DFT results

[r2SCAN meta-GGA] Ni4Rh3Ir [No. 12]: density of states at the Fermi energy including spin-orbit interaction = 1.20 per eV per atom, cohesive energy with SOC = 5.01 eV atom⁻¹
[DD-RSH-CAM] Ga4SiO8 [C2/m], O vacancy, site 4i at 0.35 0 0.54 (remark: further charges may be stable): E(0/2+) - E_VBM = 4.13 eV, E_CBM - E(0/2+) = 2.20 eV
[LAK] SnPbGe2Si2 [No. 2] (remark: doubtful: it includes the strain energy of another functional's geometry): ΔHf = 0.21 eV atom⁻¹
[r2SCAN meta-GGA] Sr7MgBe13As14 [No. 143]: mean atomic volume = 19.6 Å^3/atom
[HSE06 hybrid DFT] Fr2Ga2As2O [C2/m] (remark: without LO-TO splitting): highest-frequency Γ mode without LO–TO splitting = 648 cm⁻¹
[r2SCAN+rVV10 with HSE06 band edges] Pm-3m LaPd3(110) on F-43m CdSe(110) (remark: this method failed a lab check: a barrier's change between two metals on one substrate): electron Schottky barrier = 0.03 eV, hole Schottky barrier = 1.36 eV
[r2SCAN+rVV10] melt-quenched amorphous Al2O3-ZrO2-HfO2 (molar ratio 46:39.4:14.6) (remark: a learned potential made the glass): mean Z*_Al = 2.92 e, mean Z*_Hf = 4.79 e, mean Z*_O = -2.15 e, mean Z*_Zr = 4.82 e
[Stillinger-Weber (force field)] Cd5HgSSe5 [R3]: lowest zone-center optical phonon frequency (negative if imaginary) = 69.50 cm⁻¹